First-principles data

With r²SCAN, we obtain for Ca₅VP₄ (space group C2/m, #12) a unit cell volume (160 atoms) of 3816 Å³ and a volume per atom of 23.85 Å³. With OFR2, we obtain for InGa3NAs3 (space group Pm) a unit cell volume of 163.1 Å³ and a number of formula units Z of 1. With PBEsol, we obtain for Cr₂WRh₉ (space group P3̄m1, #164) a unit-cell volume (12 atoms) of 160.8 Å³. With RPBE, we obtain for PdPt2Ni3Ge2Si (space group Pm) a cell volume V of 127.1 Å³ and a number of formula units Z of 1. With r²SCAN, we obtain for MgV2O6 (space group C2/m) (remark: doubtful: this method may have relaxed the cell to another structure than the given one) a volume of the conventional unit cell (18 atoms) of 233.2 Å³. With HSE06, we obtain for SrCaB12O8N8 (space group Pc) a unit cell volume (60 atoms) of 626.4 Å³. Calculations on zircon-type cerium vanadate with r2SCAN0 yield a cell volume (Z = 4) of 351.4 Å³. With HSEsol, we obtain for Sc₂ZnAg (space group Fm3̄m, #225) a volume of the unit cell of 303.8 Å³ and a number of formula units Z of 4.